Calculated properties

Compound	Symmetry	System	Method	Remark	Result
triclinic Fe2CrSe4	P-1	-	DFT-HSE06	-	calculated least direct gap 0.75 eV
orthorhombic CuS2F	C2221	absolute temperature 300 K	r²SCAN+rVV10	metallic, and in good metals electrons carry most of the heat; the lattice part leaves out scattering by electrons, so may be too high	lattice thermal conductivity (a) 2.1 W/(m K); lattice thermal conductivity (b) 0.75 W/(m K); lattice thermal conductivity (c) 1.7 W/(m K)
trigonal CaPt6B4	P-3m1	-	DFT-r2SCAN	-	states at Fermi level with spin-orbit coupling 0.32 per eV per atom; cohesive energy with spin-orbit coupling 5.67 eV/atom
tetragonal K3AgSn3Se8	P4/nbm	-	r²SCAN+rVV10	-	volume 29.2 Å³/atom